First-principles data

Na₂Pa₂Te₅ (space group Cmce, #64) by r²SCAN+rVV10 => unit cell volume (Z = 4) 1109 Å³
PdSn₄ (space group Ccce, #68) by PET-OMat-S (machine-learned potential) => conventional cell volume (Z = 4) 498.1 Å³, volume per atom 24.90 Å³
NaLiZnSe₂ (space group C2/m, #12) by r²SCAN+D3(BJ)-ATM => unit cell volume 432.3 Å³, number of formula units Z 4, volume per atom 21.62 Å³
LaBr2Cl (space group Cmcm) by PBEsol => unit cell volume 487.1 Å³, number of atoms in the cell 16
V₂NbWO₈ (space group Imm2, #44) by PBEsol => cell volume 255.2 Å³, number of atoms in the cell 24, volume per atom 10.63 Å³
Na₃Mn₂NpS₆ (space group C2/m, #12) by r2SCAN => cell volume V (24 atoms) 489.4 Å³
MgZnO₂ (space group R3m, #160) by RPBE => unit-cell volume (hexagonal axes) 152.2 Å³, number of atoms in the cell 12
Cs₂RbYF₆ (space group Fm3̄m, #225) by r2SCAN => cell volume (40 atoms) 899.2 Å³
NaMoS₂ (space group C2/c, #15) by r2SCAN => volume of the conventional unit cell 298.4 Å³, number of formula units Z 4
Zr4C3 (space group I4132) by r2SCAN => conventional cell volume 841.7 Å³, number of atoms in the cell 56
Ba₂O₈I₃Br (space group C2, #5) by r2SCAN => unit cell volume 587.6 Å³, number of formula units Z 2
Sr₂TaNiS₅ (space group P2₁, #4) by r2SCAN => unit cell volume (36 atoms) 773.3 Å³